First-principles data

r2SCAN+rVV10 predicts that Ag2TiBr6 in P-31m has a calculated density of 5.25 g/cm^3 and a cohesive energy of 3.12 eV atom⁻¹. r²SCAN predicts that B19 MgCd has a solar absorptivity of a planar surface of 17 %, a LSPR quality factor −ε′/ε″ (λ = 555 nm) of 1.49, a reflectivity R(λ = 555 nm) of 84 %, a luminous transmittance in daylight (10 nm film) of 15 % and a polarization-dependent reflectance difference (555 nm) of 3 points. PBE predicts that a neutral As vacancy (site 2 of 5) in Ga4AlAs5 in Cm (30 atoms per supercell, pure elements as reference) has a defect formation enthalpy ΔHf of 3.4 eV. HSE06+D3 predicts that nadorite (PbSbO2Cl) has an enthalpy of formation of -1.4 eV atom⁻¹.